Calculated properties

DFT-r2SCAN predicts that Al2ZrSc4 (R-3m) has a modulus of elasticity in shear of 37.1 GPa, an elastic modulus of 94.6 GPa, a Poisson's coefficient ν of 0.28, a calculated density of 3.56 g/cc, a bulk modulus of 69.2 GPa and a universal anisotropy index A^U of 1.6.
DFT-r2SCAN predicts that Pd6Sr2BAs (R-3m) has a modulus of elasticity in shear of 32.9 GPa, an elastic modulus of 89.3 GPa, a Poisson's coefficient ν of 0.36, a calculated density of 8.06 g/cc, a bulk modulus of 105 GPa and a universal anisotropy index A^U of 0.74.
DFT-r2SCAN gives GaCo2Dy6 (Immm) a modulus of elasticity in shear of 29.7 GPa, an elastic modulus of 75.9 GPa, a Poisson's coefficient ν of 0.28, a calculated density of 8.97 g/cc, a bulk modulus of 56.6 GPa and a universal anisotropy index A^U of 0.03.
DFT-r2SCAN gives IrMn3 (Cmcm) a modulus of elasticity in shear of 76.5 GPa, an elastic modulus of 194 GPa, a Poisson's coefficient ν of 0.27, a calculated density of 10.6 g/cc, a bulk modulus of 138 GPa and a universal anisotropy index A^U of 0.35. When IrMn3 (L12 (AuCu3 type), Pm-3m) is measured, the density is 11070 kg/m³, or 11.07 g/cm³.